* MgCdHg2S4 (No. 8): MACE-MPA-0 (machine-learned potential) unit cell volume 414.8 Å³, number of atoms in the cell 16
* K2AgGeBr5 (No. 36): r2SCAN+rVV10 cell volume 1078 Å³, number of atoms in the cell 36
* Li2ZnSiSeSTe2 (No. 1): PBEsol conventional cell volume (8 atoms) 190.7 Å³
* Hf2WTiC4 (C2/m): PBE unit cell volume (Z = 2) 181.4 Å³
* Al3GaC2O2 (No. 42): SCAN+rVV10 cell volume 362.2 Å³, number of formula units Z 4
* LiGeTaO5 (No. 15): PBEsol volume of the unit cell 384.7 Å³, number of atoms in the cell 32
* RbBr (No. 221): MACE-MPA-0 (machine-learned potential) unit cell volume 73.45 Å³, number of atoms in the cell 2
* Nb2Ir2In (P4/mbm): PBEsol volume of the unit cell (Z = 2) 171.5 Å³
* InAlBi2 (No. 160): revTPSS volume of the unit cell (hexagonal axes) 424.8 Å³, number of formula units Z 3
* defect chalcopyrite HgGa2Te4 (No. 82): r2SCAN unit cell volume (14 atoms) 457.8 Å³
* Ba2HfO4 (I4/mmm): r2SCAN (remark: doubtful: two programs disagree under PBEsol) cell volume (14 atoms) 232.4 Å³, volume per atom 16.60 Å³
* LaBiAl2O6 (No. 155): PBE+D4 unit cell volume (hexagonal axes, Z = 3) 325.5 Å³, volume per atom 10.85 Å³
* AgIn3Ga2S4Se4 (No. 81): PET-OMat-S (machine-learned potential) unit-cell volume 374.3 Å³, number of atoms in the cell 14
* LuHBrI (No. 186): HSE06+D3 unit cell volume 189.9 Å³, number of atoms in the cell 8
* Ba3Si5 (P-62m): LDA conventional cell volume (Z = 1) 214.1 Å³
* ordered Cr3Sn0.25Si0.75 (No. 202): r2SCAN unit-cell volume (64 atoms) 755.8 Å³
* VWC2 (No. 25): LAK volume of the conventional unit cell (Z = 1) 40.34 Å³, volume per atom 10.08 Å³
* Ni3Zn2Ga (P-3m1): r2SCAN cell volume V (6 atoms) 70.08 Å³
* Cs4NdPm3Se8 (No. 166): r2SCAN+rVV10 unit cell volume (hexagonal axes, 48 atoms) 1621 Å³
* ordered CdSe0.25Te0.75 (No. 25): Stillinger-Weber (force field) volume of the conventional unit cell 258.5 Å³, number of atoms in the cell 8
* ordered Sc2Se0.5S2.5 (No. 12): r2SCAN volume of the unit cell 443.8 Å³, number of atoms in the cell 20
* Hf7GaO (P3m1): r2SCAN unit-cell volume (Z = 1) 172.9 Å³, volume per atom 19.21 Å³
* BaPtZnGe2 (I-4m2): optPBE-vdW unit cell volume (Z = 2) 222.8 Å³, volume per atom 22.28 Å³
* NiPtBi2 (No. 164): PBEsol unit cell volume 83.01 Å³, number of formula units Z 1
* Pd6CuCd5 (No. 71): r2SCAN volume of the conventional unit cell 391.0 Å³, number of formula units Z 2, volume per atom 16.29 Å³
* Cs2LiPO4 (No. 36): r2SCAN unit cell volume (32 atoms) 567.0 Å³
* Ag2PtMoTe6 (No. 162): r2SCAN+rVV10 unit cell volume (Z = 1) 267.0 Å³
* rhombohedral GeTe: PBEsol volume of the unit cell (hexagonal axes, 6 atoms) 156.2 Å³
* O3-NaCrO2: r2SCAN+U cell volume (hexagonal axes) 121.9 Å³, number of atoms in the cell 12
* YHfN (No. 187): PBEsol volume of the conventional unit cell (6 atoms) 102.5 Å³
* CuSe2 (Pnnm): PBEsol conventional cell volume 113.2 Å³, number of atoms in the cell 6
* BaCaAu2Sb2 (No. 164): PET-MAD-S 1.6 (machine-learned potential) volume of the unit cell 169.5 Å³, number of formula units Z 1